Task: estimate the HSE06 result for monoclinic Sc4AsSb2Bi (P2/m) (remark: doubtful: it includes the strain energy of another functional's geometry).
Answer: formation energy from the elements -1.1 eV atom⁻¹

Task: estimate the PET-OMat-S (machine-learned potential) result for rhombohedral Mg2Cd2HgTe5 (R3m).
Answer: formation energy from the elements -0.6 eV atom⁻¹

Task: estimate the r2SCAN result for cubic TaZrWMo (F-43m).
Answer: formation energy from the elements 0.0 eV atom⁻¹

Q: What does r²SCAN+rVV10 give for orthorhombic La4GeBiN (Cmcm)?
A: The formation energy from the elements is -1.1 eV atom⁻¹.

Task: estimate the r²SCAN+rVV10 result for orthorhombic Cs2Bi2ZnS5 (Pnma).
Answer: formation energy from the elements -1.0 eV atom⁻¹

Q: What does AM05 give for cubic CaSiO3 perovskite (Pm-3m) (remark: doubtful: it includes the strain energy of another functional's geometry)?
A: The formation energy from the elements is -2.9 eV atom⁻¹.
When CaSiO3 (phase not stated) is measured, the formation enthalpy is -1635.2 kJ/mol (298 K).

Q: What does MS2 give for tetragonal Ba2SrInO (P4/mmm) (remark: doubtful: it includes the strain energy of another functional's geometry)?
A: The formation energy from the elements is -1.3 eV atom⁻¹.

Task: estimate the rev-vdW-DF2 result for Cu4Zr2Te5S (Cm) (remark: doubtful: it includes the strain energy of another functional's geometry).
Answer: formation energy from the elements -0.6 eV atom⁻¹

Q: What does r2SCAN give for hexagonal Co6PdPt (P-6m2)?
A: The formation energy from the elements is -0.1 eV atom⁻¹.

Task: estimate the rMS-RPBEl result for Ti2InAlC (P4/mmm).
Answer: formation energy from the elements -0.4 eV atom⁻¹

Task: estimate the r2SCAN result for tetragonal EuPt2As2 (P4/nmm).
Answer: formation energy from the elements -0.9 eV atom⁻¹

Q: What does RPA@PBEsol give for orthorhombic TiIrPtAu (Pmmm) (remark: doubtful: it includes the strain energy of another functional's geometry)?
A: The formation energy from the elements is -0.6 eV atom⁻¹.